Calculated properties

formula & space group & functional & occupied U 5f band center relative to the Fermi level [eV] & n(Se 4p) per atom summed over filled states & occupied Se 4p band center relative to the Fermi level [eV] \\
\hline
RbRhUSe3 & Cmcm & r²SCAN+rVV10 & -0.97 & 4.4 & -3.25 \\